Calculated properties

PtAl5 (space group P-3m1) was studied in EAM (force field) (remark: doubtful: it relaxed to a cell whose proportions differ from the given one's by over 8%; without LO-TO splitting), where its top optical phonon equals 303 cm-1.
Within DFT-PBEsol, PdAuCoSn2 (space group P3m1) (remark: without LO-TO splitting) is found to have a top optical phonon of 218 cm-1.
Within DFT (r2SCAN), the rubidium thorium gold sulfide Rb2ThAu2S4 (space group C2/m) (remark: without LO-TO splitting) is found to have a top optical phonon of 284 cm-1.
Within DFT-PBEsol, the cesium calcium cadmium sulfide Cs2CaCd2S4 (space group C2/m) (-2.4% strain applied along the [100] axis) (remark: without LO-TO splitting) is found to have a top optical phonon of 297 cm-1.
the indium gallium antimonide InGa2Sb3 (space group C222) was studied in PET-MAD-S 1.6+D3(BJ) (machine-learned potential) (remark: without LO-TO splitting), where its top optical phonon equals 214 cm-1.
Within r²SCAN+rVV10, the rubidium copper tantalum telluride RbCu2TaTe4 (space group Ama2) (remark: without LO-TO splitting) is found to have a top optical phonon of 231 cm-1.
the Hf-In-Al compound Hf3In3Al2 (space group P-62m) was studied in SevenNet-l3i5 (machine-learned potential) (remark: doubtful: it relaxed to a cell whose proportions differ from the given one's by over 8%; without LO-TO splitting), where its top optical phonon equals 265 cm-1.
Within PET-OMat-S (machine-learned potential), the manganese iridium cobalt germanide MnIrCoGe (space group F-43m) (external pressure of 12 GPa) (remark: without LO-TO splitting) is found to have a top optical phonon of 264 cm-1.